MnPd3Cu4 (#71) by BEEF-vdW (remark: doubtful: it includes the strain energy of another functional's geometry) -> formation energy -0.15 eV/atom
PtRuO4 (Cmmm) by r2SCAN -> mean Bader charge (Pt) 1.73 e, mean Bader charge (Ru) 1.91 e, mean Bader charge (O) -0.91 e